Computed values

According to r2SCAN with HSE06 band edges, O vacancy in Y2Mo4O15 (P21/c) (site 4e at 0.28 0.65 0.08) (remark: further charges may be stable) has a zero-phonon line (ZPL) for hole capture at q = +1 of 2.85 eV, a Franck–Condon shift for hole capture at charge +1 of 1.01 eV, a mean energy of the phonons coupled to hole capture by a centre of charge +1 of 87 meV, a lower limit of the Huang-Rhys parameter for hole capture at q = +1 of 11.6, a classical NMP hole-capture barrier (initial charge state +1) of 0.84 eV and a free-to-bound emission peak (radiative hole capture, initial q = +1) of 1.84 eV.
According to r2SCAN with HSE06 band edges, erbium replacing strontium (Er_Sr) in Sr₂PO₃N (Pnma, No. 62) (4c site (0.01, 0.25, 0.2)) (remark: further charges may be stable) has a zero-phonon line (ZPL) for hole capture at q = 0 of 4.41 eV, a Franck–Condon shift for hole capture at charge 0 of 1.17 eV, a mean energy of the phonons coupled to hole capture by a centre of charge 0 of 55 meV, a lower limit of the Huang-Rhys parameter for hole capture at q = 0 of 21.2, a classical NMP hole-capture barrier (initial charge state 0) of 2.22 eV and a free-to-bound emission peak (radiative hole capture, initial q = 0) of 3.23 eV.
According to r2SCAN with HSE06 band edges, a strontium-on-zirconium antisite (Sr_Zr) in SrZr(PO₄)₂ (P-1, No. 2) (remark: further charges may be stable) has a ZPL position for electron capture by a center of charge -1 of 3.85 eV, a structural relaxation energy after a defect of charge -1 captures an electron of 1.48 eV, a mean phonon energy ħω for electron capture at q = -1 of 76 meV, a lower bound to the Huang-Rhys S factor for electron capture at a centre in charge state -1 of 19.4, a classical barrier for electron capture by multiphonon emission at a center of charge -1 of 0.96 eV and a luminescence band maximum for radiative capture of an electron by the defect with charge -1 of 2.38 eV.
At the r2SCAN+rVV10 with HSE06 band edges level, selenium replacing chlorine (Se_Cl) in C₁₀Cl₈ (P2₁/c, No. 14) (site multiplicity 4, Wyckoff letter e, coordinates 0.47 0.5 0.16) shows a zero-phonon line (ZPL) for hole capture at q = -1 of 1.76 eV, a Franck–Condon shift for hole capture at charge -1 of 0.07 eV, a free-to-bound emission peak (radiative hole capture, initial q = -1) of 1.70 eV and an emission linewidth at 300 K for hole capture by the -1 charge state of 0.14 eV.